{"compound": "Ga1 Sb2 Sc6", "space_group": "P-62m, no. 189", "method": "r2SCAN meta-GGA", "bulk modulus [GPa]": 76}